First-principles data

C<sub>2</sub>Cs<sub>2</sub>Pd (P-3m1)
functional: DFT (r2SCAN)
band center of the strongest IR absorption: 297 cm^-1
intensity of the strongest infrared line: 176 km/mol
total infrared intensity: 376 km/mol
highest infrared-active longitudinal optical mode frequency: 505 cm^-1

O<sub>4</sub>SrW (P4/nbm)
functional: DFT (r2SCAN)
band center of the strongest IR absorption: 772 cm^-1
intensity of the strongest infrared line: 1844 km/mol
total infrared intensity: 3724 km/mol
highest infrared-active longitudinal optical mode frequency: 900 cm^-1

GeO<sub>6</sub>V<sub>2</sub> (P-1)
functional: r2SCAN+U and HSE06
band center of the strongest IR absorption: 351 cm^-1
intensity of the strongest infrared line: 2268 km/mol
total infrared intensity: 12525 km/mol
highest infrared-active longitudinal optical mode frequency: 888 cm^-1

BaGaAlS4 (P4/nbm)
functional: r2SCAN+rVV10 and r2SCAN
band center of the strongest IR absorption: 332 cm^-1
intensity of the strongest infrared line: 750 km/mol
total infrared intensity: 2333 km/mol
highest infrared-active longitudinal optical mode frequency: 501 cm^-1

IrMgO<sub>6</sub>Zn<sub>2</sub> (R3)
functional: r2SCAN and HSE06
band center of the strongest IR absorption: 504 cm^-1
intensity of the strongest infrared line: 2303 km/mol
total infrared intensity: 11038 km/mol
highest infrared-active longitudinal optical mode frequency: 737 cm^-1

half-Heusler HfNiSn (F-43m)
functional: DFT (r2SCAN)
band center of the strongest IR absorption: 228 cm^-1
intensity of the strongest infrared line: 770 km/mol
total infrared intensity: 830 km/mol
highest infrared-active longitudinal optical mode frequency: 254 cm^-1

AlCa<sub>2</sub>InS<sub>5</sub> (Cmc2<sub>1</sub>)
functional: DFT (r2SCAN)
band center of the strongest IR absorption: 213 cm^-1
intensity of the strongest infrared line: 911 km/mol
total infrared intensity: 4365 km/mol
highest infrared-active longitudinal optical mode frequency: 525 cm^-1

O<sub>4</sub>TaV (Cmmm)
functional: r2SCAN+U and HSE06
band center of the strongest IR absorption: 306 cm^-1
intensity of the strongest infrared line: 2362 km/mol
total infrared intensity: 8900 km/mol
highest infrared-active longitudinal optical mode frequency: 829 cm^-1